Calculated properties

Crystal, Symmetry, Functional, Total spin moment [μB/formula unit]
KCoAs, "P4/nmm, no. 129", DFT (r2SCAN), 0.00